DFT results

Q: What does r2SCAN+U give for NbVMoO8 (P1)?
A: The total magnetic moment per formula unit is 0.00 μB.